Cd4CuGaO6 [P2/m]; PBE; unit cell volume (Z = 1) 148.1 Å³; volume per atom 12.34 Å³